DFT results

Ba₃SiO₅ in I4/mcm, no. 140 by DFT-r2SCAN -> total magnetic moment 0.00 μB per formula unit
GaFe₂Ca in Pmma, no. 51 by DFT-r2SCAN -> total magnetic moment 4.61 μB per formula unit
Zn₆Co₅Mn in Immm, no. 71 by DFT-r2SCAN -> total magnetic moment 0.00 μB per formula unit
NiSc in Pm3̄m, no. 221 by DFT-r2SCAN -> net magnetic moment 0.00 μB/formula unit
GaScN₂ in Pmc2₁, no. 26 by DFT-r2SCAN -> magnetic moment per formula unit 0.00 μB
Ru₃CoSi₄ in Pm, no. 6 by DFT-PBE -> total spin moment 0.49 μB/formula unit
Bi₄Sn₃Ba₃ in Cm, no. 8 by DFT-r2SCAN -> magnetic moment per formula unit 0.00 μB
Fe₃Ca₂O₈ in C2, no. 5 by r2SCAN+U -> net moment 0.00 μB/formula unit
HgAsP in R3m, no. 160 by r2SCAN+rVV10 -> magnetic moment per formula unit 0.00 μB
YGdGe₂ in Amm2, no. 38 by PBEsol+U (remark: another spin order may be lower) -> net moment m per formula unit 7.25 μB
Sc₂YRbSe₅ in P2₁/m, no. 11 by r2SCAN+rVV10 -> total magnetic moment 0.00 μB per formula unit
Ni₆PtCoMn in Cm, no. 8 by DFT (LDA) (remark: another spin order may be lower) -> magnetic moment 8.20 μB/formula unit
GaPt₂AsS₂ in P2₁, no. 4 by DFT-HSE06 -> total spin moment 0.00 μB/formula unit
Fe₂VB₂ in Pmmn, no. 59 by DFT-r2SCAN (remark: the magnetic order is undecided) -> magnetic moment per formula unit 5.22 μB
Co₃Ti₂Mg in P4/mmm, no. 123 by DFT-PBEsol -> total magnetic moment 0.61 μB per formula unit
ZnHgMg₂Se₄ in I4̄2m, no. 121 by r2SCAN+rVV10 -> net moment m per formula unit 0.00 μB
WY₆O₁₂ in R3̄, no. 148 by DFT-PBE -> total magnetization 0.00 μB per formula unit
Ba₃₂OTe₃₁ in R3m, no. 160 by r2SCAN+rVV10 -> net moment m per formula unit 0.00 μB
CsPb2I5 in I4/mcm by DFT-PBE -> total magnetic moment 0.00 μB/formula unit
MgLiP₇ in P2₁3, no. 198 by r2SCANh -> magnetic moment per formula unit 0.00 μB
Cu2MnSnSSe3 in Cm by DFT (LDA) (remark: other calculations of this phase find no net moment) -> net magnetic moment 4.84 μB per formula unit
PAt₃O₄ in P4/n, no. 85 by r2SCAN+rVV10 -> magnetic moment per formula unit 0.00 μB
InGeTe₃ in R3̄, no. 148 by DFT-HSE06 -> magnetic moment 0.00 μB per formula unit
Al₈EuCa in Cmmm, no. 65 by PBE+U (remark: another spin order may be lower) -> total spin moment 7.03 μB per formula unit